First-principles data

Cd2ZnTe3 (Immm); r2SCAN+rVV10; unit cell volume 313.6 Å³; number of atoms in the cell 12; volume per atom 26.14 Å³
Sr4Cl3FAt4 (I-42m); rVV10; unit cell volume 768.8 Å³; number of atoms in the cell 24